Calculations on KAg3Cd(CN)6 in P312 with r²SCAN yield a unit-cell volume (Z = 1) of 337.8 Å³.
Calculations on PbZnSe2 in P-6m2 with rev-vdW-DF2 yield a unit-cell volume (8 atoms) of 248.9 Å³.
With HSE06, we obtain for SrAuLiSi2 in I-4m2 a unit-cell volume of 194.1 Å³ and a number of atoms in the cell of 10.
Calculations on Mg3AuAl3Si2 in P-62m with LDA yield a unit-cell volume (9 atoms) of 154.7 Å³ and a volume per atom of 17.19 Å³.
Calculations on gammaII-Li2FeSiO4 with r²SCAN+U yield a unit-cell volume (Z = 4) of 335.4 Å³.
Calculations on CoVN2Cl2 in P-6m2 with rev-vdW-DF2 yield a unit-cell volume of 90.98 Å³ and a number of formula units Z of 1.
With LDA, we obtain for InS in P63/mmc a unit-cell volume of 201.4 Å³ and a number of atoms in the cell of 8.
With rVV10, we obtain for ZnTe in R-3m a unit-cell volume (hexagonal axes, 12 atoms) of 347.4 Å³.